Computed values

compound, symmetry, theory, result, measured
PbS, #160, HSE06, theoretical minimum direct band gap 2.237 eV, "PbS (rocksalt, Fm-3m): smallest direct gap = 0.41 eV (300 K)"
MgAlIn2, #119, MACE-MPA-0 (machine-learned potential), arithmetic mean of the Voigt and Reuss shear moduli 9.32 GPa; Hill-averaged Young's modulus 26.13 GPa; elastic stiffness constant C11 52.74 GPa; elastic stiffness constant C12 37.25 GPa; elastic stiffness constant C13 38.09 GPa; elastic stiffness constant C33 67.60 GPa, -
SeO2, #176, r2SCAN+rVV10, formation energy from the elements -0.71 eV per atom, SeO2 (P42/mbc): formation enthalpy = -230 kJ/mol (298 K)
SrSnN2, #122, PBEsol+D3(BJ)-ATM, directional harmonic mean hole mass ⟨1/mh*⟩⁻¹ 0.587 m_0; highest zone-center phonon frequency of the computed cell 669.3 cm^-1, -